Computed values

| Compound | Symmetry | System | Functional | Remark | Conductivity effective mass m*_a (300 K) [mₑ] | c-axis conductivity mass at 300 K [mₑ] |
|---|---|---|---|---|---|---|
| Li2TaNbO6 | R3 | electrons | PBEsol on HSE06 bands + spin-orbit coupling | The mobility isn't shown to be converged with the carriers' mesh of wavevectors; The conductivity mass isn't shown to be converged with the carriers' mesh of wavevectors | 2.2 | 1.2 |
| chalcopyrite ZnSiAs2 | I-42d | holes | PBEsol on HSE06 bands + spin-orbit coupling | - | 0.44 | 0.30 |